compound & space group & method & result \\
\hline
Ga2In2N3Sb & Pm & HISS & volume of the unit cell 132.9 Å³; number of atoms in the cell 8; volume per atom 16.61 Å³ \\
MgSc2Se4 & R-3m & rVV10 & volume of the unit cell (hexagonal axes) 587.6 Å³; number of atoms in the cell 21 \\